DFT (r2SCAN) predicts that ordered Hf0.5Zr1.5Rh [P4mm, tetragonal] has a Bader volume averaged over Hf sites of 17.2 Å^3, a Bader volume averaged over Zr sites of 16.6 Å^3 and a Bader volume averaged over Rh sites of 22.8 Å^3.
DFT (r2SCAN) gives the (20-1) surface plane of alpha-hafnium oxide phosphate (O termination above O and P, from the bulk band edges) a valence band maximum below the vacuum level of 8.31 eV.
DFT (r2SCAN) gives the (110) surface of rutile VO2 [P42/mnm] a vacuum work function of 5.77 eV. Experimentally, VO2 (P21/c) has a work function of 4.81 eV.
DFT (r2SCAN) gives Sc4Se3S2 [C2/m] a bulk elastic modulus of 66 GPa.
DFT (r2SCAN) gives CuPd2Te2 [Ibam, orthorhombic] a bare Drude plasma energy of 4.42 eV, a lowest principal unscreened plasma frequency of 3.57 eV, a lowest plasmon energy of 16.42 eV, a −ε_1/ε_2 at 633 nm of 0.47, an α_s (opaque sample) of 38 % and a visible transmittance T_vis at a film thickness of 10 nm of 42 %.
PET-OMAD-S+D3(BJ) (machine-learned potential) gives RbKTeBr4I2 [Cm] a ΔE_mix vs. C2/m K2TeBr4I2 and C2/m Rb2TeBr4I2 of 1.347 meV atom⁻¹.
HSE06+SOC gives electrons in the conduction band of AgBiZrS4 [Imma, orthorhombic] a 600 K Seebeck coefficient when doped to 1e+18 carriers per cubic centimeter of -556 μV K⁻¹, a 600 K Seebeck coefficient when doped to 1e+19 carriers per cubic centimeter of -361 μV K⁻¹, a 600 K Seebeck coefficient when doped to 1e+20 carriers per cubic centimeter of -185 μV K⁻¹ and a 600 K Seebeck coefficient when doped to 1e+21 carriers per cubic centimeter of -48 μV K⁻¹.
DFT (r2SCAN) gives Pa2MoO6 [I4/mmm, tetragonal] a theoretical bandgap energy of 0.13 eV.